First-principles data

EuAu$_{3}$In$_{3}$ (space group No. 59) | r2SCAN meta-GGA | heat of formation: -0.56 eV/atom
MnTi4S8 (space group P-3m1) | r2SCAN+rVV10 | heat of formation: -1.46 eV/atom
Cs$_{2}$PoSe (space group No. 62) | r2SCAN+rVV10 | heat of formation: -1.11 eV/atom
VMo$_{2}$B$_{2}$ (space group No. 127) | HSE06 hybrid DFT | heat of formation: -0.67 eV/atom
LaTa3O9 (space group Pmmm) | r2SCAN meta-GGA | heat of formation: -3.31 eV/atom
Hg15Cd16WO16Se16 (space group P1) | r2SCAN meta-GGA | heat of formation: -0.62 eV/atom
RbNaGeF$_{6}$ (space group No. 149) | r2SCAN meta-GGA | heat of formation: -2.95 eV/atom
Ga4AsBi3 (space group R3m) | r2SCAN meta-GGA | heat of formation: -0.08 eV/atom
C9H16DyNaO9 (space group P-1) | r2SCAN+rVV10 | heat of formation: -0.93 eV/atom
Hf$_{2}$RuSi$_{2}$ (space group No. 71) | DFT (PBEsol) | heat of formation: -0.91 eV/atom
dolomite-type SrSn(BO$_{3}$)$_{2}$ (space group No. 148) | r2SCAN meta-GGA | heat of formation: -2.62 eV/atom
TiCuIn (space group No. 194) | r2SCAN+SOC | heat of formation: -0.15 eV/atom
Li2EuSiSe4 (space group I-42m) | r2SCAN meta-GGA | heat of formation: -1.37 eV/atom
Na$_{2}$BaSiS$_{4}$ (space group No. 121) | r2SCAN+rVV10 | heat of formation: -1.54 eV/atom
Sn$_{8}$Se$_{5}$STe$_{2}$ (space group No. 22) | PET-MAD-S 1.6 (machine-learned potential) | heat of formation: -0.36 eV/atom
K$_{2}$RuO$_{2}$F$_{4}$ (space group No. 12) | r2SCAN meta-GGA | heat of formation: -2.15 eV/atom
Sr$_{2}$InGaO$_{5}$ (space group No. 46) | rMS-RPBEl (remark: doubtful: it includes the strain energy of another functional's geometry) | heat of formation: -2.10 eV/atom
Ga6P3As2Sb (space group P3m1) | DFT-LDA | heat of formation: -0.27 eV/atom
MgAsP (space group I212121), 1 + 1 superlattice | MACE-MPA-0 (machine-learned potential) | heat of formation: -0.25 eV/atom
BaZnSn$_{3}$ (space group No. 107) | r2SCAN meta-GGA | heat of formation: -0.40 eV/atom
Ca$_{3}$Rh$_{2}$Zn$_{3}$ (space group No. 63) | r2SCAN meta-GGA | heat of formation: -0.45 eV/atom
TiTa$_{2}$AlC$_{2}$ (space group No. 194) | PET-MAD-S 1.6 (machine-learned potential) | heat of formation: -0.79 eV/atom
CaMg2As2 (space group P-3m1) | HSE06 hybrid DFT | heat of formation: -1.07 eV/atom
NbTiMoS$_{6}$ (space group No. 156) | rVV10 | heat of formation: -1.13 eV/atom
TaGe (space group I41/amd) | HSE06 hybrid DFT (remark: doubtful: it includes the strain energy of another functional's geometry) | heat of formation: -0.01 eV/atom
Mg$_{5}$InSn$_{6}$ (space group No. 71) | r2SCAN meta-GGA | heat of formation: -0.04 eV/atom
K$_{2}$Th$_{2}$S$_{5}$ (space group No. 64) | r2SCAN+rVV10 | heat of formation: -2.08 eV/atom
C9H7P3 (space group P-1) | BEEF-vdW (remark: doubtful: it includes the strain energy of another functional's geometry) | heat of formation: 0.22 eV/atom
HgPd$_{4}$F$_{12}$ (space group No. 139) | r2SCAN meta-GGA | heat of formation: -1.45 eV/atom
LiScOSe (space group No. 119) | r2SCAN meta-GGA | heat of formation: -2.49 eV/atom
Au$_{2}$B$_{2}$S$_{2}$TeSe (space group No. 5) | HSE06 hybrid DFT | heat of formation: -0.03 eV/atom
Sr$_{4}$HfN$_{4}$ (space group No. 2) | r2SCAN meta-GGA | heat of formation: -1.16 eV/atom